Computed values

Crystal	Symmetry	Theory	Result
Nb2VMo	Fm-3m	DFT-PBEsol	unit-cell volume (Z = 4) 252.6 Å³
Ni2PAsSe6	Cm	rev-vdW-DF2	volume of the conventional unit cell (20 atoms) 418.8 Å³
Ta2O5	Cmmm	DFT (LDA)	cell volume V (Z = 2) 189.7 Å³
NbZn₄	No. 166	DFT-r2SCAN	volume of the conventional unit cell (hexagonal axes) 227.5 Å³; number of formula units Z 3; volume per atom 15.17 Å³
CaO₄Sc₂	No. 227	r²SCAN-L	volume of the unit cell (Z = 8) 747.0 Å³
CoGe₂IrNb₂	No. 6	DFT-r2SCAN	cell volume V (24 atoms) 397.9 Å³
Ga₂O	No. 2	DFT-r2SCAN	cell volume 1190 Å³; number of atoms in the cell 72
α-CsI₃Sn	No. 221	PBE+D3	volume of the conventional unit cell (Z = 1) 241.8 Å³
Al₃BN₆Y₂	No. 8	PET-OMat-S+D3(BJ) (machine-learned potential)	unit-cell volume (Z = 2) 289.5 Å³
Ca₂O₈V₃	No. 12	r²SCAN+U+rVV10	unit cell volume (Z = 2) 309.9 Å³
BiIn₂Pt₈	No. 123	PET-OMAD-S (machine-learned potential)	unit-cell volume 188.8 Å³; number of atoms in the cell 11
AgLa₄Te₃	No. 13	r²SCAN+rVV10	unit cell volume 529.9 Å³; number of atoms in the cell 16
NaLiSrBr4	Cm	DFT-PBEsol	volume of the unit cell (14 atoms) 427.9 Å³
Ag₂LaLuO₂	No. 74	optB88-vdW	unit cell volume 464.5 Å³; number of atoms in the cell 24
In₃Pd₄Zr	No. 123	DFT-r2SCAN	cell volume V (Z = 1) 141.6 Å³
MnSi₃W₄	No. 140	DFT-r2SCAN	conventional cell volume (32 atoms) 442.6 Å³